DFT results

When tetragonal Zr6OsNi (No. 139) is calculated with r2SCAN, the unit cell volume (16 atoms) is 320.2 Å³.
When beta-GaS (P63/mmc) is calculated with r²SCAN+D3(BJ), the unit cell volume (8 atoms) is 171.5 Å³ and the volume per atom is 21.44 Å³.
We ran r2SCAN on BaCuGa2 (R-3m) and found that its unit cell volume (hexagonal axes, 12 atoms) is 285.4 Å³ and its volume per atom is 23.79 Å³.
When monoclinic NbV3O8 (No. 8) is calculated with HSE06, the unit cell volume (24 atoms) is 290.2 Å³.
We ran r²SCAN+rVV10 on orthorhombic Li2PaI6 (No. 62) and found that its unit cell volume (36 atoms) is 1313 Å³.
We ran MACE-MPA-0 (machine-learned potential) on tetragonal CaRhFeP2 (No. 119) and found that its unit cell volume (10 atoms) is 151.3 Å³ and its volume per atom is 15.13 Å³.
We ran HSE06 on germanium-III and found that its unit cell volume (12 atoms) is 248.6 Å³.
When CuPt-ordered In2PAs (No. 160) is calculated with LDA, the unit cell volume (hexagonal axes, 12 atoms) is 314.9 Å³.
When VCo3 (P63/mmc) is calculated with HSE06, the unit cell volume is 304.1 Å³ and the number of atoms in the cell is 24.
When orthorhombic MgSn5O6 (No. 25) is calculated with rVV10, the unit cell volume is 223.2 Å³ and the number of formula units Z is 1.
We ran PBE on KLaRu2O6 (P4/mmm) and found that its unit cell volume (Z = 1) is 124.0 Å³.
We ran PET-OMat-S (machine-learned potential) on VN (P63/mmc) and found that its unit cell volume is 69.18 Å³ and its number of formula units Z is 4.
We ran MACE-MPA-0 (machine-learned potential) on rhombohedral ZnAlInTiO6 (No. 146) and found that its unit cell volume (hexagonal axes, 30 atoms) is 325.5 Å³ and its volume per atom is 10.85 Å³.
When monoclinic ScHf2NbC4 (No. 10) is calculated with BEEF-vdW, the unit cell volume is 97.25 Å³ and the number of formula units Z is 1.
We ran PBEsol on rhombohedral K3Au3P2 (No. 166) and found that its unit cell volume (hexagonal axes) is 622.7 Å³ and its number of formula units Z is 3.
When monoclinic CuZr (No. 8) is calculated with PBEsol, the unit cell volume (16 atoms) is 270.3 Å³.
We ran r²SCAN+rVV10 on rhombohedral InSb3S6 (No. 160) and found that its unit cell volume (hexagonal axes, 30 atoms) is 715.8 Å³.
We ran PET-MAD-S 1.6+D3(BJ) (machine-learned potential) on gallium(III) nitride (GaN) and found that its unit cell volume (Z = 2) is 45.08 Å³.
When orthorhombic SnHf2O6 (No. 21) is calculated with PBEsol, the unit cell volume (18 atoms) is 433.2 Å³.
We ran r2SCAN on hexagonal Nd3CuSnS7 (No. 173) and found that its unit cell volume (24 atoms) is 548.4 Å³.
We ran PET-OMat-S (machine-learned potential) on rhombohedral GaSc3O6 (No. 146) and found that its unit cell volume (hexagonal axes) is 344.7 Å³ and its number of formula units Z is 3.
When trigonal Si3C (No. 156) is calculated with SOGGA, the unit cell volume is 170.5 Å³, the number of atoms in the cell is 12 and the volume per atom is 14.21 Å³.
When rhombohedral potassium hexafluorotantalate (KTaF6) (No. 148) is calculated with PBEsol, the unit cell volume (hexagonal axes, Z = 3) is 566.8 Å³.
When rhombohedral Sr4O3 (No. 166) is calculated with r²SCAN+rVV10, the unit cell volume (hexagonal axes, Z = 6) is 880.7 Å³.
When Hf2ZrGeO8 (Pmm2) is calculated with PBEsol, the unit cell volume is 129.1 Å³, the number of atoms in the cell is 12 and the volume per atom is 10.76 Å³.
We ran MACE-MPA-0 (machine-learned potential) on tetragonal ReNi8 (No. 139) and found that its unit cell volume is 204.2 Å³ and its number of atoms in the cell is 18.
We ran LDA on rhombohedral MgZnGe2O6 (No. 146) and found that its unit cell volume (hexagonal axes, 30 atoms) is 286.9 Å³.
When In2GaAl2As5 (I-4m2) is calculated with r²SCAN+D3(BJ), the unit cell volume is 492.2 Å³ and the number of formula units Z is 2.
We ran MACE-MPA-0+D3(BJ) (machine-learned potential) on trigonal YAl2N3 (No. 156) and found that its unit cell volume (Z = 1) is 77.22 Å³ and its volume per atom is 12.87 Å³.
We ran PBEsol on VMoGe4 (Cmmm) and found that its unit cell volume (12 atoms) is 174.9 Å³.
When TaSi3C4 (P3m1) is calculated with PBEsol, the unit cell volume (Z = 1) is 89.87 Å³.
When AuBiF6 (Fm-3m) is calculated with SevenNet-l3i5 (machine-learned potential), the unit cell volume is 668.7 Å³ and the number of formula units Z is 4.